First-principles data

Compound	Symmetry	Functional	Remark	Result
Sc3Pd2AuIn3	P-62m	r²SCAN	metallic, and in good metals electrons carry most of the heat	B/G 2.40; longitudinal speed of sound 4.43 km/s; shear sound velocity 2.29 km/s; mean acoustic wave velocity 2.57 km/s; Debye temperature T_D 283 K; minimum lattice thermal conductivity 0.69 W m-1 K-1
Ho3Os	Pnma	r²SCAN	-	bulk modulus B 71 GPa